compound & space group & case & theory & remark & result \\
\hline
defect chalcopyrite ZnGa2Te4 & I-4 & at 300 K & r2SCAN+rVV10 & - & lattice thermal conductivity κL in the a direction 5.4 W/(m K); κL,b 5.4 W/(m K); lattice thermal conductivity along [001] 6.0 W/(m K) \\
CaVSiO5 & C2/c & - & r2SCAN+U & - & G 73.8 GPa; Young's modulus of elasticity 189 GPa; Poisson ratio 0.28; ρ_calc 3.68 g/cm³; bulk modulus 137 GPa; universal anisotropy index A^U 1.6 \\
Y2RuFeZn & Imm2 & - & optB88-vdW & doubtful: it includes the strain energy of another functional's geometry & ΔHf -0.29 eV per atom \\
V2WNb2 & R-3m & - & SevenNet-l3i5 (machine-learned potential) & - & mean atomic volume 15.8 Å³/atom \\
double perovskite strontium yttrium tantalate & - & point defect La_Sr & r2SCAN with HSE06 band edges & further charges may be stable & emission FWHM at room temperature for hole capture in charge state 0 0.65 eV \\
Sr2PaScSb4 & P2/m & - & r2SCAN+rVV10 & - & electron density-of-states effective mass 0.66 m_0; CB effective density of states at room temperature 1.3e+19 cm^-3; energy of the next conduction band above the lowest one 0.00 eV; effective mass of holes 0.71 m_0; density of states effective mass of holes 1.4 m_0; 300 K effective density of valence-band states NV 4.1e+19 cm^-3 \\
ordered SnTe0.5Se1.5 & Pmn2_1 & - & hybrid DFT (HSE06) & - & computed band gap Eg 0.29 eV \\
amorphous Si70N22H8 at 2.144 g/cm³ & - & - & r2SCAN+rVV10 & a learned potential made the glass; this method failed its lab check; its conductivities tend to be low & Allen-Feldman thermal conductivity at 600 K 0.705 W/(m K) \\